Calculated properties

r²SCAN run on FeRuIr4 (Cmc21) finished: mean Bader basin volume V_Bader of Fe = 9.6 Å^3, mean Bader basin volume V_Bader of Ru = 13.4 Å^3, mean Bader basin volume V_Bader of Ir = 15.0 Å^3
r²SCAN run on AgPN₂ (I4̄2d) finished: mean Bader basin volume V_Bader of Ag = 15.9 Å^3, mean Bader basin volume V_Bader of P = 3.3 Å^3, mean Bader basin volume V_Bader of N = 12.4 Å^3
r²SCAN run on Sc₃ZrC₂Te₂ (P3m1) finished: mean Bader basin volume V_Bader of Sc = 10.6 Å^3, mean Bader basin volume V_Bader of Zr = 13.6 Å^3, mean Bader basin volume V_Bader of C = 19.0 Å^3, mean Bader basin volume V_Bader of Te = 31.4 Å^3
r²SCAN run on La₂AgAu₄Ge₃ (P4̄m2) finished: mean Bader basin volume V_Bader of La = 22.6 Å^3, mean Bader basin volume V_Bader of Ag = 19.0 Å^3, mean Bader basin volume V_Bader of Au = 23.7 Å^3, mean Bader basin volume V_Bader of Ge = 18.2 Å^3
r²SCAN run on Ni5SiBi (P4/mmm) finished: mean Bader basin volume V_Bader of Ni = 12.3 Å^3, mean Bader basin volume V_Bader of Si = 10.8 Å^3, mean Bader basin volume V_Bader of Bi = 18.4 Å^3
r²SCAN run on Cu₄InGe (F4̄3m) finished: mean Bader basin volume V_Bader of Cu = 12.6 Å^3, mean Bader basin volume V_Bader of In = 17.0 Å^3, mean Bader basin volume V_Bader of Ge = 17.8 Å^3
r2SCAN+U run on MgMnV₅O₁₂ (P1) finished: mean Bader basin volume V_Bader of Mg = 5.1 Å^3, mean Bader basin volume V_Bader of Mn = 10.6 Å^3, mean Bader basin volume V_Bader of V = 7.9 Å^3, mean Bader basin volume V_Bader of O = 14.9 Å^3
r²SCAN run on La₂HfPt₄Si₃ (P4̄m2) finished: mean Bader basin volume V_Bader of La = 20.6 Å^3, mean Bader basin volume V_Bader of Hf = 14.1 Å^3, mean Bader basin volume V_Bader of Pt = 24.0 Å^3, mean Bader basin volume V_Bader of Si = 14.0 Å^3